According to DFT-PBEsol, BaNiO2 (space group Cmcm) (+3.6% shear strain between [001] and [010]) has a theoretical minimum direct band gap of 0.343 eV.
According to DFT-r2SCAN, Sr₂ScAu₄Ga₃ (space group P4̄m2, No. 115) has a per-atom electron population of the occupied Sc(3d) states of 1.8, a mean energy of the filled scandium 3d states measured from the Fermi level of -2.17 eV, a per-atom electron population of the occupied Au(5d) states of 9.6, a mean energy of the filled gold 5d states measured from the Fermi level of -5.14 eV, a per-atom electron population of the occupied Ga(4s) states of 1.5 and a mean energy of the filled gallium 4s states measured from the Fermi level of -6.45 eV.